{"compound": "PtS2", "space_group": "P-3m1", "method": "LDA", "wavenumber of the lowest-lying optical phonon at the Brillouin zone centre (negative if imaginary) [cm^-1]": 295.2}
{"compound": "Sr4Ca2Se3Cl6", "space_group": "C2/m", "method": "r2SCAN+rVV10", "depth of the in-gap state of the self-trapped hole [eV]": 1.63, "self-trapping energy EST of a hole [eV]": 0.47, "self-trapped hole (STH) migration energy [eV]": 0.12}
{"compound": "rock-salt TiC", "system": "+1.2% biaxial strain in the (001) plane", "method": "PBEsol", "bulk resistivity at room temperature [μΩ·cm]": 14, "lab value": "unstrained TiC (Fm-3m): resistivity = 52 μΩ cm"}
{"compound": "Zr3Cu4Si4", "space_group": "Immm", "method": "r2SCAN", "crystal density [g cm⁻³]": 6.51, "energy relative to competing phases [meV/atom]": -6, "cohesion energy [eV atom⁻¹]": 5.28, "Fermi-level density of states [per eV per atom]": 0.44}